PBEsol+DMFT run on CoPt2NiAl4 (No. 47) finished: electronic heat capacity coefficient γ = 15.816 mJ/(mol K²)
PBEsol+DMFT run on Ba3Nb2TiO9 (No. 164) finished: electronic heat capacity coefficient γ = 14.74 mJ/(mol K²)